Calculated properties

At the r2SCAN+U level, MnSO4 (Pmn21) shows a heat capacity Cv at 50 K of 18.6 J/(mol K), a heat capacity Cv at 100 K of 47.4 J/(mol K), a heat capacity Cv at 200 K of 79.2 J/(mol K), a heat capacity Cv at 298 K of 99.0 J/(mol K), a heat capacity Cv at 600 K of 129.0 J/(mol K) and a heat capacity Cv at 1000 K of 141.0 J/(mol K). As measured, MnSO4 (Cmcm) has a heat capacity of 23.94 cal/(mol K) (298 K).